Compound	Space group	Theory	ω_p [eV]	v_F,rms [×10⁵ m/s]	Interconnect figure of merit ρλ [×10⁻¹⁶ Ω m²]	Minimum plasma frequency [eV]	ω_p,max [eV]	Resistivity–mean free path product along the best axis [×10⁻¹⁶ Ω m²]
Ir₉Hf₂Sc	P4/mmm	r²SCAN	5.33	4.25	8.38	4.88	5.54	7.70
ZnAgMg₂Ba	I4mm	r²SCAN	5.00	6.04	13.4	4.76	5.12	12.3
In₂ZnPt₂	P-3m1	r²SCAN	6.34	10.1	12.5	5.60	6.67	11.4
BiIn₅Mg₄	Pmmm	r²SCAN	6.88	10.5	11.5	6.69	7.12	11.2